Simulation summary

We ran r²SCAN on Sr2YNbO6 (space group P21/c) and found that its separation between the self-trapped electron level and the bottom of the conduction band is 1.20 eV, its self-trapping energy E_ST for electrons is 0.33 eV and its depth of the self-trapped electron level on Nb is 1.20 eV.